Calculated properties

Crystal; Symmetry; Theory; Surface energy by the RPA [J/m²]
MgLa₃O; Pm-3m; RPA on RPBE's orbitals, for r2SCAN+rVV10's lowest face; 1.01